Computed values

At the r²SCAN level, HfPdIn5 [P4/mmm, no. 123] shows a CIELAB lightness L* of 82, a CIELAB red-green coordinate a* of -1, a CIE 1976 b* coordinate of 0.00 and a chroma C* of 1. At the r²SCAN with HSE06 band edges level, a missing N atom (V_N) in 4H-aluminium nitride (2a site at (0, 0, 0.31)) shows a trap level Et − Ev (0/-) of 4.82 eV and a trap depth Ec − Et (0/-) of 0.49 eV. According to r²SCAN, Ti3PtC [R-3c, no. 167] has a density of 8.22 g/cc, a formation energy with respect to competing phases of -33 meV per atom, an E_coh per atom of 6.41 eV/atom and a DOS at the Fermi level of 0.30 per eV per atom. According to r²SCAN+rVV10, C20H14F2O3 [P-1, no. 2] has a splitting of the top two valence bands of 0.02 eV. At the r²SCAN+rVV10 level, K4Y3PaS8 [R-3m] shows an E_above_hull of 34 meV per atom, an E_coh per atom of 5.08 eV/atom, a density of 3.69 g/cc and a formation energy with SOC of -2.070 eV/atom. At the HSE06 with spin-orbit coupling where it matters, at 300 K level, ordered In0.75Al0.25N [Cm, no. 8] shows a density of states effective mass of holes calculated with the HSE06 hybrid functional of 1.32 m_e. At the r²SCAN level, AgSnF6 [P-1, no. 2] shows a shear modulus of 13.9 GPa, a tensile modulus of 34.8 GPa, a ν of 0.25, a density of 4.86 g/cc, a hydrostatic bulk modulus of 20.0 GPa and a universal elastic anisotropy index of 6.3. At the r²SCAN level, Pd8Ga2Al [Immm, no. 71] shows an Al 3p orbital occupancy per atom of 1.9 and a normalized first moment of the occupied Al 3p projected density of states about EF of -3.94 eV.